HfTi₂N₂O (No. 107)
functional: DFT-PBEsol
volume of the conventional unit cell (Z = 2): 122.3 Å³
volume per atom: 10.19 Å³

Cs2CuNbSe4 (Fddd)
functional: PBE0
volume of the unit cell (Z = 8): 2243 Å³
volume per atom: 35.05 Å³

AlYO₃ (No. 11)
functional: MACE-MPA-0 (machine-learned potential)
cell volume: 138.4 Å³
number of formula units Z: 2

OsBeSi (No. 107)
functional: DFT-r2SCAN
unit-cell volume (Z = 2): 67.74 Å³

CdMg6Se3Te4 (R3m)
functional: DFT-PBEsol
conventional cell volume (hexagonal axes): 1272 Å³
number of atoms in the cell: 42

MgHfZnCd (Pmmm)
functional: DFT-r2SCAN
volume of the conventional unit cell (Z = 1): 76.05 Å³

Sc₆OsTe₂ (No. 189)
functional: DFT-r2SCAN
unit cell volume (9 atoms): 200.0 Å³

Hg₅Se₄S (No. 160)
functional: r2SCAN+rVV10
unit-cell volume (hexagonal axes, 30 atoms): 849.0 Å³

CsRb₂KH₄ (No. 65)
functional: HSEsol
conventional cell volume: 418.3 Å³
number of formula units Z: 2
volume per atom: 26.14 Å³

Y5GeAs4 (I4/m)
functional: DFT-r2SCAN
volume of the unit cell (Z = 2): 496.0 Å³
volume per atom: 24.80 Å³

Sn2TeS (P4/mmm)
functional: DFT-r2SCAN
volume of the conventional unit cell: 114.5 Å³
number of formula units Z: 1
volume per atom: 28.64 Å³

CaHf₂N₃ (No. 62)
functional: DFT-r2SCAN
cell volume: 294.5 Å³
number of atoms in the cell: 24

InGaZnO₄ (IGZO) (No. 160)
functional: DFT-HSE06
volume of the conventional unit cell (hexagonal axes, Z = 3): 246.0 Å³

TaSiC₂ (No. 115)
functional: DFT-PBEsol
unit cell volume: 97.05 Å³
number of formula units Z: 2

SnTe (tin telluride) (No. 194)
functional: DFT-r2SCAN
volume of the unit cell (4 atoms): 131.8 Å³
volume per atom: 32.95 Å³

CsCrTe (No. 129)
functional: r2SCAN+rVV10
conventional cell volume (6 atoms): 199.7 Å³

TiTaC2 (P4/mmm)
functional: MACE-MPA-0 (machine-learned potential)
cell volume (Z = 1): 42.69 Å³

Ga₂AlP₃ (No. 156)
functional: DFT (LDA)
volume of the unit cell (6 atoms): 118.9 Å³

VMo₂O₆ (No. 136)
functional: DFT-r2SCAN
cell volume V: 191.0 Å³
number of formula units Z: 2

NiBiTe (No. 156)
functional: SevenNet-l3i5 (machine-learned potential)
unit cell volume (Z = 1): 73.26 Å³

KV2O4(IO3)3 (Ima2)
functional: DFT-r2SCAN
conventional cell volume: 1148 Å³
number of atoms in the cell: 76

Ag₂PdSe₂ (No. 36)
functional: DFT-r2SCAN
conventional cell volume: 412.3 Å³
number of atoms in the cell: 20
volume per atom: 20.62 Å³

Ac₂O₃ (actinium oxide) (No. 12)
functional: DFT-PBEsol
cell volume: 538.2 Å³
number of atoms in the cell: 30

TaNbNi₈Al₂ (No. 115)
functional: DFT-HSE06
cell volume: 145.4 Å³
number of atoms in the cell: 12

MoPdGe (P4/nmm)
functional: PW91
unit cell volume: 97.96 Å³
number of atoms in the cell: 6
volume per atom: 16.33 Å³

SiGe (No. 187)
functional: Tersoff (force field)
unit cell volume (4 atoms): 85.12 Å³
volume per atom: 21.28 Å³

MoTi₄N₅ (No. 139)
functional: DFT-HSE06
conventional cell volume (Z = 2): 188.5 Å³
volume per atom: 9.424 Å³

skutterudite PrFe₄As₁₂
functional: DFT-r2SCAN
volume of the unit cell: 572.9 Å³
number of formula units Z: 2

Tl₂Sn₃Se₄ (No. 8)
functional: DFT-r2SCAN
unit cell volume (Z = 2): 527.2 Å³

Nb₂FeNiSn₂ (No. 122)
functional: DFT-r2SCAN
unit cell volume: 421.9 Å³
number of atoms in the cell: 24

BaCaAl₂Ga₆ (No. 21)
functional: DFT-PBE
conventional cell volume: 441.6 Å³
number of atoms in the cell: 20

MgHfAs₂ (No. 122)
functional: PET-OMat-S (machine-learned potential)
conventional cell volume: 447.7 Å³
number of atoms in the cell: 16